Within DFT-r2SCAN, CaLa$_{2}$Pt$_{4}$Ge$_{3}$ (P-4m2) is found to have a states at Fermi level with spin-orbit coupling of 0.54 per eV per atom. Pt$_{2}$Ge (P4/nmm) was studied in DFT-r2SCAN, where its states at Fermi level with spin-orbit coupling equals 0.18 per eV per atom. Within DFT-r2SCAN, Sr$_{3}$Au$_{3}$Sn$_{2}$ (Cmcm) is found to have a states at Fermi level with spin-orbit coupling of 0.52 per eV per atom. GaCr$_{4}$Te$_{8}$ (F-43m) was studied in r2SCAN+rVV10, where its states at Fermi level with spin-orbit coupling equals 0.31 per eV per atom. Ni$_{3}$Sb$_{2}$ (Ibam) was studied in DFT-r2SCAN, where its states at Fermi level with spin-orbit coupling equals 0.42 per eV per atom. Sr$_{2}$Cu$_{2}$Sn (Immm) was studied in DFT-r2SCAN, where its states at Fermi level with spin-orbit coupling equals 0.26 per eV per atom. Au4Si (I-42m) was studied in DFT-r2SCAN, where its states at Fermi level with spin-orbit coupling equals 0.10 per eV per atom. TaNb$_{14}$Au (P4/mmm) was studied in DFT-r2SCAN, where its states at Fermi level with spin-orbit coupling equals 0.91 per eV per atom. Ba$_{3}$AgSb$_{2}$O$_{9}$ (P-3m1) was studied in DFT-r2SCAN, where its states at Fermi level with spin-orbit coupling equals 0.08 per eV per atom. La$_{3}$NiPt$_{3}$ (Imm2) was studied in DFT-r2SCAN, where its states at Fermi level with spin-orbit coupling equals 0.73 per eV per atom and its cohesive energy with spin-orbit coupling equals 5.51 eV/atom. Within DFT-r2SCAN, TaTcRuSi (F-43m) is found to have a states at Fermi level with spin-orbit coupling of 0.05 per eV per atom. Within DFT-r2SCAN, YbTcIrSi$_{2}$ (I-4m2) is found to have a states at Fermi level with spin-orbit coupling of 1.62 per eV per atom. TaPd$_{6}$In (P4/mmm) was studied in DFT-r2SCAN, where its states at Fermi level with spin-orbit coupling equals 0.12 per eV per atom. Ca3Rh4Sn13 (Pm-3n) was studied in DFT-r2SCAN, where its states at Fermi level with spin-orbit coupling equals 0.48 per eV per atom. YAu$_{2}$Zn$_{4}$ (P4$_{2}$/mnm) was studied in DFT-r2SCAN, where its states at Fermi level with spin-orbit coupling equals 0.32 per eV per atom. La$_{2}$Cu$_{3}$Ga$_{4}$Sn (P-4m2) was studied in DFT-r2SCAN, where its states at Fermi level with spin-orbit coupling equals 0.37 per eV per atom.